First-principles data

Crystal & Space group & Method & Result \\
\hline
CuNiCoO$_4$ & #12 & r²SCAN+U & N(E$_F$) 0.19 per eV per atom \\
CaLa$_5$Zn$_3$ & #193 & DFT (r2SCAN) & theoretical density 5.85 g/cm3 \\